HSE06+D3 predicts that TlIn3O3(OH)5F (Pmn21) has a calculated bandgap of 2.52 eV.

r²SCAN predicts that the barium oxalate(012) surface (P-1) (terminated by 2 O, with O beneath, from the bulk band edges) has a surface ionization energy of 6.53 eV.